Simulation summary

r²SCAN run on In2Ba3Si4 (C2/m, No. 12) finished: DOS at the Fermi level = 0.18 per eV per atom
r²SCAN run on Ru4FeHf3 (P4/mmm, No. 123) finished: 450 nm reflectance = 50 %, 550 nm reflectance = 54 %, 633 nm reflectance = 55 %, 650 nm reflectance = 55 %
r2SCAN+rVV10 run on C8H24As6BiN2RbS12 (R-3, No. 148) finished: Pugh ratio (K/G) = 1.47, vl = 3.34 km s⁻¹, sound velocity vT (shear mode) = 2.00 km s⁻¹, vm = 2.21 km s⁻¹, T_Debye = 272 K, minimum lattice thermal conductivity = 0.70 W m-1 K-1
r²SCAN run on palladium pyrophosphate (C2/c, No. 15) finished: shear modulus = 30.1 GPa, modulus of elasticity = 77.6 GPa, Poisson's ratio σ = 0.29, volumetric mass density = 4.61 g/cm^3, K = 51.5 GPa, elastic anisotropy (universal index) = 9.0
r²SCAN run on BiGeF5 (P1) finished: ΔE_hull = 47 meV atom⁻¹, E_coh = 3.91 eV per atom, volumetric mass density = 5.54 g/cm^3, energy of formation including the spin-orbit interaction = -2.311 eV per atom
r²SCAN run on BiZr2P (P6_3/mmc, No. 194) finished: mean interband ε″ (800–2500 nm) = 34
r²SCAN run on brownmillerite dicalcium aluminate (remark: signs depend on the cell's orientation) finished: piezoelectric polarisation per unit strain, e15 = -0.42 C/m2, piezoelectric polarisation per unit strain, e24 = -0.06 C/m2, piezoelectric polarisation per unit strain, e31 = -0.59 C/m2, piezoelectric polarisation per unit strain, e32 = -0.22 C/m2, piezoelectric polarisation per unit strain, e33 = 0.31 C/m2
r2SCAN + SOC run on SrGe2O5 (C2/c, No. 15), electrons finished: (S²σ/τ)_max at T = 300 K = 2.4 ×10¹⁰ W/(m K² s), (S²σ/τ)_max at T = 600 K = 6.7 ×10¹⁰ W/(m K² s), (S²σ/τ)_max at T = 900 K = 12 ×10¹⁰ W/(m K² s)